With r2SCAN+U, we obtain for Ni2SrO4 (P2_1/m, monoclinic) a mean Bader basin volume V_Bader of Sr of 17.7 Å3, a mean Bader basin volume V_Bader of Ni of 7.6 Å3 and a mean Bader basin volume V_Bader of O of 12.8 Å3.